{"compound": "ScHf4C3N2", "space_group": "R-3m", "method": "r2SCAN meta-GGA", "Wulff shape elongation": 1, "flatness of the equilibrium crystal habit": 1, "relative area of the most exposed facet family in the Wulff construction [%]": 100, "average surface energy γ_avg of the Wulff particle [J/m^2]": 1.72, "formation energy E_f of 5 nm NPs [eV/atom]": -1.327, "Wulff shape sphericity Ψ": 0.81}
{"compound": "ZrHf3O8", "space_group": "P-1", "method": "r2SCAN meta-GGA", "Wulff shape elongation": 1.076, "flatness of the equilibrium crystal habit": 1.1, "relative area of the most exposed facet family in the Wulff construction [%]": 27, "average surface energy γ_avg of the Wulff particle [J/m^2]": 1.36, "formation energy E_f of 5 nm NPs [eV/atom]": -3.682, "Wulff shape sphericity Ψ": 0.87}